{"compound": "Ga2I3", "space_group": "P21/c", "method": "r2SCAN+rVV10", "band-gap shift per unit pressure [meV/GPa]": -124, "computed volume deformation potential of the band gap a_V [eV]": 1.54, "computed direct band gap deformation potential ∂E_g,dir/∂ln V [eV]": 1.90, "bulk modulus (K) [GPa]": 12.5}
{"compound": "Y₈Co₃CuS₄", "space_group": "No. 8", "method": "PBEsol", "density of states within about 0.4 eV of the Fermi energy [states/eV per atom]": 0.670, "enthalpy of mixing ΔH_mix from the Cmcm end members Y₂CuS and Y₂CoS [meV per atom]": 2.569}
{"compound": "Cd₂CoF₆", "space_group": "No. 136", "method": "r2SCAN+U", "electron effective mass m_n* (density of states) [m_e]": 0.48, "300 K effective density of conduction-band states N_C [cm^-3]": 8.3e+18, "gap to the next-higher conduction band in the same spin channel [eV]": 1.39, "m_h* (DOS) [m_e]": 27, "hole effective density of states (Nv) at 300 K [cm^-3]": 3.6e+21, "E(VB) − E(VB−1) in the spin channel of the valence-band maximum [eV]": 0.00}
{"compound": "alpha-quartz SiO₂", "space_group": "No. 154", "system": "O-site C paired with the Na interstitial", "method": "r2SCAN", "remark": "C_O–Na_i(+1) is lower with its parts further apart", "association energy for C_O⁰ + Naᵢ⁺¹ -> (C_O-Naᵢ)⁺¹ (> 0 is attractive) [eV]": -0.07}